DFT results

Task: estimate the r2SCAN result for Sc6N2S [#12].
Answer: volume 17.7 Å³ per atom

Q: What does r2SCAN give for Sb-121 Mossbauer data on Ti5Fe4Sb4 (titanium iron antimonide) [#160]?
A: The mean isomer shift against InSb is 2.90 mm/s.

Task: estimate the r2SCAN+rVV10 result for a Rh(111) [Fm-3m]/YSF(0001) [P63/mmc] stack (remark: this method failed a lab check: work of separation).
Answer: work of separation 0.677 J/m²

Q: What does r2SCAN+rVV10 give for C20H26CoF8N4O10 [#2]?
A: The elastic constant (C11) is 17.8 GPa, the elastic constant (C12) is 13.8 GPa, the elastic constant (C13) is 11.0 GPa, the elastic constant (C22) is 37.8 GPa, the elastic constant (C23) is 17.4 GPa and the elastic constant (C33) is 38.4 GPa.

Task: estimate the r2SCAN result for intermetallic Nb5Ir4Au [#123].
Answer: interband ε2 (3 eV) 22 and interband ε2 (5 eV) 13

Q: What does r2SCAN+U give for CaLa2MoO6 [P21/c]?
A: The elastic constant (C46) is 9.0 GPa.

Q: What does r2SCAN with spin–orbit coupling give for hole carriers in intermetallic LaAgPb [#186] (remark: The undoped crystal's own electrons and holes change the coefficient by 10 μV/K or more up to 10²⁰ per cm³ at 300 K, up to 10²⁰ at 600 K and up to 10²⁰ at 900 K, and the second set's often at heavier doping and lower temperature too. Those values, of which some even have their sign reversed, hang on the overlap, and on giving electrons and holes the same relaxation time. r2SCAN can close a real gap)?
A: The Seebeck coefficient at 300 K (doping 1e+18 per cm³) is -39 μV/K, the Seebeck coefficient at 300 K (doping 1e+19 per cm³) is -38 μV/K, the Seebeck coefficient at 300 K (doping 1e+20 per cm³) is -10 μV/K and the Seebeck coefficient at 300 K (doping 1e+21 per cm³) is 29 μV/K.

Q: What does rigid-ion Morse (force field) give for ilmenite-type ZnSnO3 [R-3] (-1.5% biaxial strain in the (0001) plane)?
A: The volume is 11.0 Å³ per atom.

Q: What does r2SCAN give for intermetallic La8Pt5Au [#82]?
A: The nearest neighbours (La–Pt) is 2.90 Å and the nearest neighbours (La–Au) is 3.05 Å.

Q: What does r2SCAN give for intermetallic MgCr2Pt9 [#123]?
A: The states at the Fermi level per eV per atom of its element (Cr 3d) is 1.12 and the states at the Fermi level per eV per atom of its element (Pt 5d) is 0.94.

Q: What does r2SCAN with spin–orbit coupling give for intermetallic SmAgPb [#186] (remark: The undoped crystal's own electrons and holes change the coefficient by 10 μV/K or more up to 10²⁰ per cm³ at 300 K, up to 10²⁰ at 600 K and up to 10²¹ at 900 K, and the second set's often at heavier doping and lower temperature too. Those values, of which some even have their sign reversed, hang on the overlap, and on giving electrons and holes the same relaxation time. r2SCAN can close a real gap. In the DFT code and without spin-orbit coupling, HSE06 gives these bands no gap)?
A: The undoped Seebeck coefficient (300 K) is -19 μV/K, the undoped Seebeck coefficient (600 K) is -29 μV/K and the undoped Seebeck coefficient (900 K) is -32 μV/K.

Q: What does r2SCAN give for F on O's site in amorphous MgAl2O4 (mean over sites) (remark: the same calculation in HSE06 failed its lab check; a learned potential made the glass)?
A: The transition level above valence band (+1/0) is 4.24 eV, the transition level above valence band (0/-1) is 3.54 eV and the transition level above valence band (+1/-1) is 3.89 eV.